Computed values

cubic La$_{2}$O$_{3}$(111) surface; r²SCAN; surface ionization potential (IP) 4.92 eV
CuNbTe$_{2}$(010) surface (space group P2$_{1}$/m), 7.5 Å thin film; SCAN+rVV10; surface ionization potential (IP) 4.70 eV